Sn$_{4}$Sb$_{2}$P [R-3m] / r²SCAN+rVV10 / interband ε$_{2}$ at 3 eV 9.9 / interband ε$_{2}$ at 5 eV 4.9
MnNi$_{3}$ [Pmmn] / r²SCAN / interband ε$_{2}$ at 3 eV 16 / interband ε$_{2}$ at 5 eV 8.0
Zr$_{2}$Pd$_{3}$Zn$_{2}$ [C2/m] / r²SCAN / interband ε$_{2}$ at 0.5 eV 79 / interband ε$_{2}$ at 0.75 eV 56 / interband ε$_{2}$ at 1 eV 43 / interband ε$_{2}$ at 1.25 eV 33 / interband ε$_{2}$ at 1.5 eV 23 / interband ε$_{2}$ at 2 eV 15
LaMg$_{6}$Sn$_{6}$ [Immm] / r²SCAN / interband ε$_{2}$ at 3 eV 20 / interband ε$_{2}$ at 5 eV 4.4
Rh2CuB [Cmcm] / r²SCAN / interband ε$_{2}$ at 0.5 eV 61 / interband ε$_{2}$ at 0.75 eV 43 / interband ε$_{2}$ at 1 eV 38 / interband ε$_{2}$ at 1.25 eV 27 / interband ε$_{2}$ at 1.5 eV 20 / interband ε$_{2}$ at 2 eV 23
ScHfRh$_{2}$ [Fm-3m] / r²SCAN / interband ε$_{2}$ at 0.5 eV 60 / interband ε$_{2}$ at 0.75 eV 22 / interband ε$_{2}$ at 1 eV 9.9 / interband ε$_{2}$ at 1.25 eV 8.9 / interband ε$_{2}$ at 1.5 eV 11 / interband ε$_{2}$ at 2 eV 8.4
Y7Rh2Se2 [Imm2] / r²SCAN / interband ε$_{2}$ at 3 eV 10 / interband ε$_{2}$ at 5 eV 7.7
MgOs$_{3}$B$_{4}$ [Cmcm] / r²SCAN / interband ε$_{2}$ at 0.5 eV 34 / interband ε$_{2}$ at 0.75 eV 19 / interband ε$_{2}$ at 1 eV 8.7 / interband ε$_{2}$ at 1.25 eV 8.5 / interband ε$_{2}$ at 1.5 eV 12 / interband ε$_{2}$ at 2 eV 12